First-principles data

r2SCAN+rVV10 shifted to the HSE06 gap predicts that Rb2Ca2AsP (P4mm) has a refractive index at long wavelengths of 2.33, an electronic permittivity of 5.43, a refractive index at 589 nm of 2.63, a birefringence at long wavelengths of 0.017, a birefringence at 589 nm of 0.006 and an onset of direct absorption at 1 per μm of 2.56 eV.